Computed values

* Fe5Ir in C2/m: DFT-PBEsol conventional cell volume 140.6 Å³, number of atoms in the cell 12
* Ba4Pd2Ge in I-42d: DFT (r2SCAN) conventional cell volume (28 atoms) 975.5 Å³, volume per atom 34.84 Å³
* cubic Ti3Sb: DFT-PBEsol conventional cell volume (8 atoms) 136.7 Å³
* Nb3Au in Pm-3n: SevenNet-l3i5 (machine-learned potential) conventional cell volume 145.3 Å³, number of atoms in the cell 8
* EuMg2 in P6/mmm: DFT-PBEsol conventional cell volume (Z = 1) 81.69 Å³, volume per atom 27.23 Å³
* Al5As3Sb2 in R3m: DFT (r2SCAN) conventional cell volume (hexagonal axes, 30 atoms) 762.8 Å³
* VSe2 in P-3m1: PBE+D3(BJ) conventional cell volume (3 atoms) 56.26 Å³
* Cu2GeTe3 in Imm2: PET-OMAD-S (machine-learned potential) conventional cell volume 316.6 Å³, number of formula units Z 2
* In3Ag5O4 in C2/m: DFT-PBEsol conventional cell volume (24 atoms) 442.3 Å³
* LiAlSn2O6 in R3: MACE-MPA-0 (machine-learned potential) conventional cell volume (hexagonal axes) 327.9 Å³, number of formula units Z 3
* CaZn2AlGa in F222: DFT-PBEsol conventional cell volume 369.2 Å³, number of atoms in the cell 20, volume per atom 18.46 Å³
* CuAu-ordered In0.5Ga0.5Sb in P-4m2: r²SCAN+D3(BJ) conventional cell volume 125.8 Å³, number of atoms in the cell 4